monoclinic NiP2 (C2/c) / DFT-r2SCAN / unit-cell volume 175.6 Å³ / number of formula units Z 4